Formula  Symmetry  Method  Result
ScNi5  P6/mmm  PBE  volume of the conventional unit cell (6 atoms) 77.33 Å³; volume per atom 12.89 Å³
B1 zirconium nitride  -  LDA  volume of the conventional unit cell 92.47 Å³; number of formula units Z 4
Tb5Au2Bi  I4/mcm  r²SCAN  volume of the conventional unit cell 867.5 Å³; number of formula units Z 4
Cu3Sn2Sb  P4/mmm  r²SCAN  volume of the conventional unit cell (6 atoms) 111.8 Å³
tetragonal zirconia  -  PBEsol  volume of the conventional unit cell (6 atoms) 66.54 Å³
sodium tetraselenophosphate  P-421c  PET-OMAD-S (machine-learned potential)  volume of the conventional unit cell (16 atoms) 378.7 Å³
fluoranil  P21/c  r2SCAN+rVV10  volume of the conventional unit cell 275.3 Å³; number of formula units Z 2
CoPtSi4  P4/mmm  PBEsol  volume of the conventional unit cell (6 atoms) 84.99 Å³
LiSr3NH4  I4/mcm  r²SCAN  volume of the conventional unit cell 541.1 Å³; number of atoms in the cell 36; volume per atom 15.03 Å³
Hf2CoCuGe2  P3m1  LDA  volume of the conventional unit cell (6 atoms) 89.79 Å³; volume per atom 14.97 Å³
MnNi3Ge2  P63/mmc  r²SCAN  volume of the conventional unit cell (12 atoms) 148.6 Å³
MnRu4Pb3  I4/mmm  PBEsol  volume of the conventional unit cell 265.1 Å³; number of formula units Z 2
C10H14O4Pd  P-1  rVV10  volume of the conventional unit cell (Z = 1) 261.3 Å³
Li3TiCo8Si4  Pm-3m  PET-OMat-S (machine-learned potential)  volume of the conventional unit cell 169.5 Å³; number of atoms in the cell 16
Pb2GeSn  R-3m  LDA  volume of the conventional unit cell (hexagonal axes) 771.8 Å³; number of atoms in the cell 24
LiGdHfO4  Pnma  r²SCAN  volume of the conventional unit cell 362.6 Å³; number of atoms in the cell 28
ScPtCuSn  F-43m  PBEsol  volume of the conventional unit cell 266.8 Å³; number of atoms in the cell 16
Ca3MgC4N8  R-3m  PET-OMAD-S (machine-learned potential)  volume of the conventional unit cell (hexagonal axes) 639.6 Å³; number of atoms in the cell 48; volume per atom 13.32 Å³
RuCoCu2Al2  Fmm2  HSE06  volume of the conventional unit cell 322.3 Å³; number of atoms in the cell 24
NbSiBr6Cl2  C2/m  r2SCAN+rVV10  volume of the conventional unit cell 1350 Å³; number of atoms in the cell 40
Y2RhZn2  C2/c  r²SCAN  volume of the conventional unit cell 410.0 Å³; number of atoms in the cell 20
Rb3Na2PuF9  P-3m1  r2SCAN+U  volume of the conventional unit cell (15 atoms) 268.6 Å³
Ba4AsPBr2  P2/m  r2SCAN+rVV10  volume of the conventional unit cell 299.6 Å³; number of atoms in the cell 8
Ba12PtAg6  R-3  r²SCAN  volume of the conventional unit cell (hexagonal axes, 57 atoms) 2621 Å³